DFT results

r2SCAN+rVV10 gives the SiO₂(100) [P4₁2₁2]/InAs(110) [F4̄3m] interface a shortest distance across of 1.83 Å. r2SCAN+rVV10 predicts that the LaNi₂(111) [Fd3̄m]/LaPd₃(111) [Pm3̄m] interface has a shortest distance across of 2.72 Å. r2SCAN+rVV10 gives P-6m2 WC(10-10) on Fm-3m LiH(100) a shortest distance across of 2.36 Å and an interface dipole of 0.742 eV. r2SCAN+rVV10 gives Cmcm ZrSi2(010) on R-3m Sb(0001) a shortest distance across of 2.67 Å. r2SCAN+rVV10 predicts that the WN(101̄0) [P6̄m2]/SiGe(110) [F4̄3m] interface has a shortest distance across of 1.82 Å and an interface dipole of 0.571 eV. r2SCAN+rVV10 gives the Er(101̄0) [P6₃/mmc]/CdCl₂(0001) [R3̄m] interface, coincidence cell 2 a shortest distance across of 2.60 Å and an interface dipole of -1.01 eV. r2SCAN+rVV10 gives the Ga₂AsP(001) [P4̄m2] [zincblende (100)]/SrBi₂Ta₂O₉(100) [Cmc2₁] interface a shortest distance across of 1.87 Å. r2SCAN+rVV10 predicts that Pm-3m LaPb3(110) on Pm-3m SrTiO3(110) has a shortest distance across of 2.32 Å and an interface dipole of -0.60 eV. r2SCAN+rVV10 gives the ZrO₂(001) [P4₂/nmc]/Cu₃TaSe₄(100) [P4̄3m] interface a shortest distance across of 2.08 Å. r2SCAN+rVV10 predicts that the PtTe₂(0001) [P3̄m1]/SrF₂(111) [Fm3̄m] interface has a shortest distance across of 3.59 Å and an interface dipole of -0.0158 eV. r2SCAN+rVV10 gives the MoB₂(101̄4) [R3̄m]/KPrTe₂(0001) [R3̄m] interface a shortest distance across of 3.10 Å and an interface dipole of 2.37 eV. r2SCAN+rVV10 gives the NbN(101̄2) [P6̄m2]/ZnIn₂Se₄(001) [I4̄] interface, coincidence cell 4 a shortest distance across of 2.55 Å and an interface dipole of -0.518 eV.